Q: What does r²SCAN give for Sn3ZnSc5 in No. 193?
A: The C_abs/V of a small sphere in water (400–700 nm) is 18 μm²/μm³ and the C_abs/V of a small sphere in water (700–1350 nm) is 5.7 μm²/μm³.

Q: What does r²SCAN give for CrV3B4 in No. 25?
A: The elastic tensor component C11 is 648 GPa, the elastic tensor component C12 is 163 GPa, the elastic tensor component C13 is 94.6 GPa, the elastic tensor component C22 is 535 GPa, the elastic tensor component C23 is 145 GPa and the elastic tensor component C33 is 675 GPa.